Computed values

- MnNa2O3 [C2/m, no. 12], wavelength: 214: HSE06 with independent particles, at long wavelengths static refractive index (HSE06, independent-particle approximation) 2.06, long-wavelength birefringence in the independent-particle approximation with HSE06 bands 0.173